formula; space group; method; remark; result
Mn3Pd5Sn2; R-3m; DFT-r2SCAN; -; total magnetic moment 8.62 μB/formula unit
Al4 Co6 Ti1 Zr1; I4/mmm, No. 139; PBEsol+SOC; another spin order may be lower; magnetic moment per formula unit 2.02 μB